crystal, space group, case, method, remark, result
tetragonal Zn3Ir, I4/mmm, -, r2SCAN, -, elastic constant (C11) 208 GPa; elastic constant (C12) 177 GPa; elastic constant (C13) 127 GPa; elastic constant (C33) 236 GPa; elastic constant (C44) 73.4 GPa; elastic constant (C66) 130 GPa
BaRhF5, P212121, -, r2SCAN, -, electron density of states mass 5.3 m_e; effective density of conduction states at 300 K 3e+20 per cm³; distance to the next conduction band 0.00 eV; hole mass 47 m_e; hole density of states mass 27 m_e; effective density of valence states at 300 K 3.5e+21 per cm³
monoclinic PtTiSe4, P2/m, -, SOGGA, doubtful: it includes the strain energy of another functional's geometry, energy of formation -0.66 eV per atom
orthorhombic PbSiCSn, Pmm2, -, LDA, -, calculated band gap 0.00 eV
hexagonal diamond elemental silicon, -, "substitutional antimony (Sb_Si), optimal growth conditions for forming the defect", r²SCAN with HSE06 band edges, -, formation energy with Fermi level in mid gap 0.90 eV
orthorhombic AmCrO3, Pnma, -, r²SCAN+U, -, mean Bader basin volume (Cr) 7.3 Å³; mean Bader basin volume (Am) 16.6 Å³; mean Bader basin volume (O) 11.1 Å³
rhombohedral AlGeTe, R-3m, -, HSE06, -, calculated band gap 1.26 eV
trigonal Al5BN3As3, P3m1, "neutral nitrogen vacancy defect (v_N) (site 1 of 3), 48 atoms per supercell", LDA, -, density of states within about 0.4 eV of the Fermi level 0.138 states/eV per atom
hexagonal BiB3F12, P6_3/m, -, r2SCAN, -, electron Frohlich coupling 10.4; mean longitudinal polar phonon 48 meV
Ir3RuCu2, P4mm, -, BEEF-vdW, -, density of states within about 0.2 eV of the Fermi level 0.896 states/eV per atom
cubic RhCeTe, F-43m, -, r2SCAN, -, net moment 0.33 μB per atom
rhombohedral H3OBr, R3m, -, r²SCAN+D3(BJ), -, volume 13.0 Å³ per atom
trigonal Pa2CaBa3O9, P-3m1, -, r2SCAN, -, calculated band gap 3.68 eV
tetragonal Ti2Ba3Te6, I4/mmm, -, PBEsol+SOC, -, "density of states within about 0.4 eV of the Fermi level 0.744 states/eV per atom; largest spin moment on one atom 0.592 μB; largest orbital moment on one atom, in size 0.027 μB"
tetragonal rutile tin(IV) oxide, -, substitutional gallium impurity at the tin site (Ga_Sn), HSE06, shallow levels aren't counted, highest stable charge 1 e; lowest stable charge -1 e
tetragonal ReV2 (110) surface, I4/mmm, -, LDA, -, surface energy 3.53 J/m²